Simulation summary

NiS2 [P-3m1]
functional: vdW-DF-cx
bulk elastic modulus: 76 GPa
observed: NiS2 (vaesite, Pa-3): bulk modulus 109 GPa (linear P-V fit to 4 GPa, static compression)

trigonal lanthanum yttrium selenide (LaY2Se3) [P-3m1]
functional: r2SCAN+rVV10
bulk elastic modulus: 83 GPa

Ta2Ru3 [I4/mmm]
functional: r2SCAN
bulk elastic modulus: 253 GPa

trigonal indium bismuth telluride (InBi2Te) [P-3m1]
functional: r2SCAN+rVV10
bulk elastic modulus: 26 GPa

m-ZrO2
functional: r2SCAN
bulk elastic modulus: 189 GPa
observed: bulk modulus 210 GPa (ZrO2 type, 7-coordinated)

Hg2CdZnS4 [I-42m]
functional: r2SCAN+rVV10
bulk elastic modulus: 67 GPa

rhombohedral InAl(BO3)2 [R-3]
functional: r2SCAN
bulk elastic modulus: 199 GPa

LaGeSb [Cmcm]
functional: r2SCAN+rVV10
bulk elastic modulus: 69 GPa